In experiments on TiN (Fm-3m), the superconducting temperature is 5.5 K. At the isotropic Eliashberg theory in r2SCAN level, rock-salt titanium nitride (space group Fm3̄m, cubic) (spin-orbit: if heavy) shows a superconducting temperature by isotropic Eliashberg theory of 11.6 K.